DFT results

At the r2SCAN level, trigonal AlGa2Pd2 (P-3m1) shows a C_v(50 K) of 38.0 J/(mol K), a C_v(100 K) of 81.5 J/(mol K), a C_v(200 K) of 110.0 J/(mol K), a C_v(298 K) of 117.5 J/(mol K), a C_v(600 K) of 123.0 J/(mol K) and a C_v(1000 K) of 124.0 J/(mol K). At the r2SCAN level, hexagonal UPr3O6Cl3 (P63/m) shows a C_v(50 K) of 68 J/(mol K), a C_v(100 K) of 151 J/(mol K), a C_v(200 K) of 239 J/(mol K), a C_v(298 K) of 277 J/(mol K), a C_v(600 K) of 311 J/(mol K) and a C_v(1000 K) of 318 J/(mol K). According to r2SCAN, monoclinic Al2GaAs3 (Cc) has a C_v(50 K) of 33.0 J/(mol K), a C_v(100 K) of 75.0 J/(mol K), a C_v(200 K) of 118.8 J/(mol K), a C_v(298 K) of 133.8 J/(mol K), a C_v(600 K) of 145.2 J/(mol K) and a C_v(1000 K) of 148.2 J/(mol K). According to r2SCAN+U+rVV10, triclinic TiCrIn2F8 (P-1) has a C_v(50 K) of 72 J/(mol K), a C_v(100 K) of 144 J/(mol K), a C_v(200 K) of 223 J/(mol K), a C_v(298 K) of 257 J/(mol K), a C_v(600 K) of 287 J/(mol K) and a C_v(1000 K) of 295 J/(mol K). According to r2SCAN, SrCu4Sn2 (I4/mcm) has a C_v(50 K) of 72.1 J/(mol K), a C_v(100 K) of 131.6 J/(mol K), a C_v(200 K) of 161.7 J/(mol K), a C_v(298 K) of 168.7 J/(mol K), a C_v(600 K) of 172.9 J/(mol K) and a C_v(1000 K) of 174.3 J/(mol K). At the r2SCAN+rVV10 level, orthorhombic Ag3Sm2CsTe5 (Cmcm) shows a C_v(50 K) of 164 J/(mol K), a C_v(100 K) of 235 J/(mol K), a C_v(200 K) of 264 J/(mol K), a C_v(298 K) of 270 J/(mol K), a C_v(600 K) of 273 J/(mol K) and a C_v(1000 K) of 274 J/(mol K). According to r2SCAN, ZrAl3-type Pd3Mn has a C_v(50 K) of 31.2 J/(mol K), a C_v(100 K) of 69.2 J/(mol K), a C_v(200 K) of 90.4 J/(mol K), a C_v(298 K) of 95.2 J/(mol K), a C_v(600 K) of 98.8 J/(mol K) and a C_v(1000 K) of 99.2 J/(mol K). According to r2SCAN+rVV10, Te2Se (R3m) has a C_v(50 K) of 41.7 J/(mol K), a C_v(100 K) of 62.7 J/(mol K), a C_v(200 K) of 71.4 J/(mol K), a C_v(298 K) of 73.2 J/(mol K), a C_v(600 K) of 74.4 J/(mol K) and a C_v(1000 K) of 74.7 J/(mol K). According to r2SCAN+U, orthorhombic VGaO3 (Cmcm) has a C_v(50 K) of 7.5 J/(mol K), a C_v(100 K) of 29.0 J/(mol K), a C_v(200 K) of 68.0 J/(mol K), a C_v(298 K) of 90.5 J/(mol K), a C_v(600 K) of 114.0 J/(mol K) and a C_v(1000 K) of 120.5 J/(mol K). At the r2SCAN+U+rVV10 level, monoclinic CrLiRb2I6 (C2/m) shows a C_v(50 K) of 153 J/(mol K), a C_v(100 K) of 207 J/(mol K), a C_v(200 K) of 236 J/(mol K), a C_v(298 K) of 243 J/(mol K), a C_v(600 K) of 248 J/(mol K) and a C_v(1000 K) of 249 J/(mol K). At the r2SCAN level, D011 Al3Ni shows a C_v(50 K) of 11.2 J/(mol K), a C_v(100 K) of 42.0 J/(mol K), a C_v(200 K) of 76.4 J/(mol K), a C_v(298 K) of 88.0 J/(mol K), a C_v(600 K) of 96.8 J/(mol K) and a C_v(1000 K) of 98.8 J/(mol K). According to r2SCAN+rVV10, Ba6PdS5 (C2/m) has a C_v(50 K) of 136 J/(mol K), a C_v(100 K) of 229 J/(mol K), a C_v(200 K) of 278 J/(mol K), a C_v(298 K) of 289 J/(mol K), a C_v(600 K) of 296 J/(mol K) and a C_v(1000 K) of 299 J/(mol K). According to r2SCAN, tetragonal Co3Fe2 (I4/mmm) has a C_v(50 K) of 12.0 J/(mol K), a C_v(100 K) of 55.0 J/(mol K), a C_v(200 K) of 99.0 J/(mol K), a C_v(298 K) of 112.0 J/(mol K), a C_v(600 K) of 121.5 J/(mol K) and a C_v(1000 K) of 123.5 J/(mol K). According to r2SCAN, BaSiTeO6 (P-31c) has a C_v(50 K) of 26.1 J/(mol K), a C_v(100 K) of 58.5 J/(mol K), a C_v(200 K) of 116.1 J/(mol K), a C_v(298 K) of 155.7 J/(mol K), a C_v(600 K) of 201.6 J/(mol K) and a C_v(1000 K) of 216.0 J/(mol K). At the r2SCAN level, monoclinic Ag3P11 (Cm) shows a C_v(50 K) of 78 J/(mol K), a C_v(100 K) of 155 J/(mol K), a C_v(200 K) of 256 J/(mol K), a C_v(298 K) of 300 J/(mol K), a C_v(600 K) of 335 J/(mol K) and a C_v(1000 K) of 344 J/(mol K). At the r2SCAN level, RbMnO4 (Pnma) shows a C_v(50 K) of 48.6 J/(mol K), a C_v(100 K) of 70.2 J/(mol K), a C_v(200 K) of 95.4 J/(mol K), a C_v(298 K) of 111.0 J/(mol K), a C_v(600 K) of 134.4 J/(mol K) and a C_v(1000 K) of 143.4 J/(mol K). At the r2SCAN level, α-PtNa2O3 shows a C_v(50 K) of 14.4 J/(mol K), a C_v(100 K) of 45.0 J/(mol K), a C_v(200 K) of 93.0 J/(mol K), a C_v(298 K) of 117.6 J/(mol K), a C_v(600 K) of 140.4 J/(mol K) and a C_v(1000 K) of 146.4 J/(mol K). According to r2SCAN+rVV10, monoclinic Bi2Ba2S5 (C2/m) has a C_v(50 K) of 93.6 J/(mol K), a C_v(100 K) of 162.0 J/(mol K), a C_v(200 K) of 204.3 J/(mol K), a C_v(298 K) of 215.1 J/(mol K), a C_v(600 K) of 222.3 J/(mol K) and a C_v(1000 K) of 223.2 J/(mol K). According to r2SCAN, Y3In5O12 (Ia-3d) has a C_v(50 K) of 78 J/(mol K), a C_v(100 K) of 192 J/(mol K), a C_v(200 K) of 332 J/(mol K), a C_v(298 K) of 402 J/(mol K), a C_v(600 K) of 470 J/(mol K) and a C_v(1000 K) of 488 J/(mol K). According to r2SCAN+U, triclinic BaFeS2O8 (P-1) has a C_v(50 K) of 49 J/(mol K), a C_v(100 K) of 104 J/(mol K), a C_v(200 K) of 162 J/(mol K), a C_v(298 K) of 199 J/(mol K), a C_v(600 K) of 258 J/(mol K) and a C_v(1000 K) of 282 J/(mol K). According to r2SCAN, rhombohedral SrSiB2O6 (R-3) has a C_v(50 K) of 17 J/(mol K), a C_v(100 K) of 48 J/(mol K), a C_v(200 K) of 105 J/(mol K), a C_v(298 K) of 146 J/(mol K), a C_v(600 K) of 206 J/(mol K) and a C_v(1000 K) of 231 J/(mol K). According to r2SCAN+rVV10, monoclinic SnSr2SbAs (P21/m) has a C_v(50 K) of 61.0 J/(mol K), a C_v(100 K) of 99.5 J/(mol K), a C_v(200 K) of 117.5 J/(mol K), a C_v(298 K) of 121.5 J/(mol K), a C_v(600 K) of 124.0 J/(mol K) and a C_v(1000 K) of 124.5 J/(mol K). At the r2SCAN level, orthorhombic RhSbS3 (Pnma) shows a C_v(50 K) of 25.0 J/(mol K), a C_v(100 K) of 59.5 J/(mol K), a C_v(200 K) of 99.0 J/(mol K), a C_v(298 K) of 111.5 J/(mol K), a C_v(600 K) of 121.5 J/(mol K) and a C_v(1000 K) of 123.5 J/(mol K). At the r2SCAN+U level, orthorhombic FeLi2Br4 (Cmmm) shows a C_v(50 K) of 68.6 J/(mol K), a C_v(100 K) of 126.0 J/(mol K), a C_v(200 K) of 158.9 J/(mol K), a C_v(298 K) of 167.3 J/(mol K), a C_v(600 K) of 172.9 J/(mol K) and a C_v(1000 K) of 173.6 J/(mol K).